First-principles data

tau-boride Ta2Co21B6 by PBEsol+DMFT at 600 K with a fixed double counting, paramagnetic -> charge gap of the paramagnetic DMFT solution 0.0 eV, DMFT quasiparticle mass enhancement m*/m_b 1.82, DMFT Sommerfeld coefficient per mole of formula units 237.2 mJ/(mol K²), largest instantaneous local magnetic moment along one axis from DMFT 1.65 μ_B, largest screened local moment along one axis from paramagnetic DMFT 0.74 μ_B